compound; symmetry; method; result; experimental value
vanadium tungsten arsenide VWAs₄; Cm; r²SCAN; "hull distance 0.0 meV atom⁻¹; cohesion energy 4.29 eV atom⁻¹; electronic density of states at the Fermi level N(E_F) 0.27 per eV per atom; Sommerfeld parameter γ from the bare DOS at E_F 3.84 mJ/(mol K²); theoretical density 8.91 g cm⁻³; spin-orbit-corrected formation energy per atom -0.256 eV atom⁻¹"; -
Ni-Rh-Pt compound Ni₂Rh₄Pt₃; C2/m; r²SCAN; "hull distance 38 meV atom⁻¹; cohesion energy 5.38 eV atom⁻¹; electronic density of states at the Fermi level N(E_F) 1.15 per eV per atom; Sommerfeld parameter γ from the bare DOS at E_F 24.39 mJ/(mol K²); theoretical density 14.95 g cm⁻³; spin-orbit-corrected formation energy per atom -0.034 eV atom⁻¹"; -
Zr2Rh2Ag; P4/mbm; r²SCAN; "hull distance 74 meV atom⁻¹; cohesion energy 5.65 eV atom⁻¹; electronic density of states at the Fermi level N(E_F) 0.61 per eV per atom; Sommerfeld parameter γ from the bare DOS at E_F 7.20 mJ/(mol K²); theoretical density 9.08 g cm⁻³"; -
Ni-Pt-In compound Ni₃Pt₄In; Pmma; r²SCAN; "hull distance 75 meV atom⁻¹; cohesion energy 5.08 eV atom⁻¹; electronic density of states at the Fermi level N(E_F) 0.66 per eV per atom; Sommerfeld parameter γ from the bare DOS at E_F 12.48 mJ/(mol K²); theoretical density 15.56 g cm⁻³; spin-orbit-corrected formation energy per atom -0.174 eV atom⁻¹"; -
URh2Ge2; P4/nmm; r²SCAN; "hull distance 7 meV atom⁻¹; cohesion energy 5.53 eV atom⁻¹; electronic density of states at the Fermi level N(E_F) 0.68 per eV per atom; Sommerfeld parameter γ from the bare DOS at E_F 7.95 mJ/(mol K²); theoretical density 10.98 g cm⁻³; spin-orbit-corrected formation energy per atom -0.707 eV atom⁻¹"; URh2Ge2 (phase not stated): Sommerfeld coefficient 305 mJ/(mol K²)
strontium lanthanum selenide SrLa₃Se₄; Cmmm; r2SCAN+rVV10; "hull distance 32 meV atom⁻¹; cohesion energy 5.45 eV atom⁻¹; electronic density of states at the Fermi level N(E_F) 0.50 per eV per atom; Sommerfeld parameter γ from the bare DOS at E_F 9.52 mJ/(mol K²); theoretical density 5.97 g cm⁻³"; -
Ag-Au-In compound Ag₁₄AuIn; Amm2; r²SCAN; "hull distance 7 meV atom⁻¹; cohesion energy 2.90 eV atom⁻¹; electronic density of states at the Fermi level N(E_F) 0.25 per eV per atom; Sommerfeld parameter γ from the bare DOS at E_F 9.6 mJ/(mol K²); theoretical density 10.77 g cm⁻³; spin-orbit-corrected formation energy per atom -0.030 eV atom⁻¹"; -
Ta-Nb compound Ta₅Nb₂; I4/mmm; r²SCAN; "hull distance 6 meV atom⁻¹; cohesion energy 7.52 eV atom⁻¹; electronic density of states at the Fermi level N(E_F) 1.29 per eV per atom; Sommerfeld parameter γ from the bare DOS at E_F 21.28 mJ/(mol K²); theoretical density 14.35 g cm⁻³; spin-orbit-corrected formation energy per atom -0.004 eV atom⁻¹"; -
NiRuSb4; P2/m; r²SCAN; "hull distance 34 meV atom⁻¹; cohesion energy 3.73 eV atom⁻¹; electronic density of states at the Fermi level N(E_F) 0.21 per eV per atom; Sommerfeld parameter γ from the bare DOS at E_F 2.94 mJ/(mol K²); theoretical density 8.35 g cm⁻³; spin-orbit-corrected formation energy per atom -0.209 eV atom⁻¹"; -
NiCu3; P4/mmm; r²SCAN; "hull distance 29 meV atom⁻¹; cohesion energy 4.05 eV atom⁻¹; electronic density of states at the Fermi level N(E_F) 0.50 per eV per atom; Sommerfeld parameter γ from the bare DOS at E_F 4.72 mJ/(mol K²); theoretical density 9.30 g cm⁻³"; -
Sc-Hf-Zn compound ScHfZn₄; F-43m; r²SCAN; "hull distance 41 meV atom⁻¹; cohesion energy 3.02 eV atom⁻¹; electronic density of states at the Fermi level N(E_F) 0.50 per eV per atom; Sommerfeld parameter γ from the bare DOS at E_F 7.08 mJ/(mol K²); theoretical density 8.22 g cm⁻³; spin-orbit-corrected formation energy per atom -0.307 eV atom⁻¹"; -
hafnium zirconium sulfide Hf₂ZrS; Cmcm; r²SCAN; "hull distance 94 meV atom⁻¹; cohesion energy 6.18 eV atom⁻¹; electronic density of states at the Fermi level N(E_F) 0.46 per eV per atom; Sommerfeld parameter γ from the bare DOS at E_F 4.36 mJ/(mol K²); theoretical density 10.49 g cm⁻³; spin-orbit-corrected formation energy per atom -0.835 eV atom⁻¹"; -
nickel iridium selenide Ni₃IrSe₈; P-3m1; r2SCAN+rVV10; "hull distance 16 meV atom⁻¹; cohesion energy 4.01 eV atom⁻¹; electronic density of states at the Fermi level N(E_F) 0.33 per eV per atom; Sommerfeld parameter γ from the bare DOS at E_F 9.2 mJ/(mol K²); theoretical density 7.44 g cm⁻³; spin-orbit-corrected formation energy per atom -0.347 eV atom⁻¹"; -
barium bismuth oxide Ba₆Bi₆O₁₇; Immm; r²SCAN; "hull distance 60 meV atom⁻¹; cohesion energy 4.52 eV atom⁻¹; electronic density of states at the Fermi level N(E_F) 0.11 per eV per atom; Sommerfeld parameter γ from the bare DOS at E_F 7.5 mJ/(mol K²); theoretical density 7.76 g cm⁻³; spin-orbit-corrected formation energy per atom -1.869 eV atom⁻¹"; -
cerium beryllium plutonium nitride CeBePuN₃; P2₁/m; r²SCAN; "hull distance 66 meV atom⁻¹; cohesion energy 5.64 eV atom⁻¹; electronic density of states at the Fermi level N(E_F) 0.77 per eV per atom; Sommerfeld parameter γ from the bare DOS at E_F 10.92 mJ/(mol K²); theoretical density 8.81 g cm⁻³; spin-orbit-corrected formation energy per atom -1.429 eV atom⁻¹"; -
magnesium iron antimonide Mg₁₄FeSb; P-6m2; r²SCAN; "hull distance 117 meV atom⁻¹; cohesion energy 1.91 eV atom⁻¹; electronic density of states at the Fermi level N(E_F) 0.41 per eV per atom; Sommerfeld parameter γ from the bare DOS at E_F 15.5 mJ/(mol K²); theoretical density 2.48 g cm⁻³; spin-orbit-corrected formation energy per atom 0.036 eV atom⁻¹"; -
YPtZn; Pnma; r²SCAN; "hull distance 0.0 meV atom⁻¹; cohesion energy 4.80 eV atom⁻¹; electronic density of states at the Fermi level N(E_F) 0.48 per eV per atom; Sommerfeld parameter γ from the bare DOS at E_F 3.39 mJ/(mol K²); theoretical density 9.98 g cm⁻³; spin-orbit-corrected formation energy per atom -1.023 eV atom⁻¹"; -
La-Rh-Zn compound La₂RhZn₇; P-4m2; r²SCAN; "hull distance 64 meV atom⁻¹; cohesion energy 2.76 eV atom⁻¹; electronic density of states at the Fermi level N(E_F) 0.57 per eV per atom; Sommerfeld parameter γ from the bare DOS at E_F 13.4 mJ/(mol K²); theoretical density 7.29 g cm⁻³"; -
Ti-Fe-Co compound TiFeCo₆; P4/mmm; r²SCAN; "hull distance 85 meV atom⁻¹; cohesion energy 4.79 eV atom⁻¹; electronic density of states at the Fermi level N(E_F) 0.59 per eV per atom; Sommerfeld parameter γ from the bare DOS at E_F 11.20 mJ/(mol K²); theoretical density 8.34 g cm⁻³"; -
Ca-La-Pd compound CaLa₂Pd₉; R-3m; r²SCAN; "hull distance 57 meV atom⁻¹; cohesion energy 4.59 eV atom⁻¹; electronic density of states at the Fermi level N(E_F) 0.45 per eV per atom; Sommerfeld parameter γ from the bare DOS at E_F 12.7 mJ/(mol K²); theoretical density 9.29 g cm⁻³"; -
magnesium ruthenium germanide MgRuGe₄; I4/mcm; r²SCAN; "hull distance 72 meV atom⁻¹; cohesion energy 4.07 eV atom⁻¹; electronic density of states at the Fermi level N(E_F) 0.13 per eV per atom; Sommerfeld parameter γ from the bare DOS at E_F 1.86 mJ/(mol K²); theoretical density 6.80 g cm⁻³"; -
lead cerium copper selenide PbCeCuSe₄; P2₁/m; r²SCAN; "hull distance 36 meV atom⁻¹; cohesion energy 4.01 eV atom⁻¹; electronic density of states at the Fermi level N(E_F) 0.48 per eV per atom; Sommerfeld parameter γ from the bare DOS at E_F 7.98 mJ/(mol K²); theoretical density 6.95 g cm⁻³; spin-orbit-corrected formation energy per atom -1.007 eV atom⁻¹"; -
Fe-Ni-Pd compound FeNiPd₄; Cmmm; r²SCAN; "hull distance 0.0 meV atom⁻¹; cohesion energy 4.42 eV atom⁻¹; electronic density of states at the Fermi level N(E_F) 0.60 per eV per atom; Sommerfeld parameter γ from the bare DOS at E_F 8.52 mJ/(mol K²); theoretical density 10.8 g cm⁻³"; -
cesium sodium copper fluoride Cs₃Na₂CuF₉; P-3m1; r²SCAN; "hull distance 28 meV atom⁻¹; cohesion energy 3.56 eV atom⁻¹; electronic density of states at the Fermi level N(E_F) 0.66 per eV per atom; Sommerfeld parameter γ from the bare DOS at E_F 23.4 mJ/(mol K²); theoretical density 4.50 g cm⁻³"; -